DFT results

According to r2SCAN + spin-orbit coupling, holes in AlNaSi [P4/nmm] (remark: The undoped crystal's own electrons and holes change the coefficient by 10 μV/K or more up to 10²¹ per cm³ at 300 K, up to 10²¹ at 600 K and up to 10²¹ at 900 K, and the second set's often at heavier doping and lower temperature too. Those values hang on the overlap, and on giving electrons and holes the same relaxation time. r2SCAN can close a real gap. HSE06 gives these bands no gap) has a (S²σ/τ)_max at T = 300 K of 14 ×10¹⁰ W/(m K² s), a (S²σ/τ)_max at T = 600 K of 30 ×10¹⁰ W/(m K² s) and a (S²σ/τ)_max at T = 900 K of 43 ×10¹⁰ W/(m K² s).